Calculated properties

Calculations on ordered Sr0.5Ca0.5SO4 (#148) with HSE06 yield a cell volume V (hexagonal axes) of 471.5 Å³, a number of atoms in the cell of 36 and a volume per atom of 13.10 Å³. With r²SCAN, we obtain for YCuOS (R-3m) a cell volume V (hexagonal axes, Z = 6) of 369.1 Å³. With r²SCAN, we obtain for NaInTe2 (Ibam) a cell volume V of 515.2 Å³ and a number of atoms in the cell of 16. With r²SCAN, we obtain for InBi (indium monobismuthide) (#187) a cell volume V (2 atoms) of 58.77 Å³ and a volume per atom of 29.38 Å³.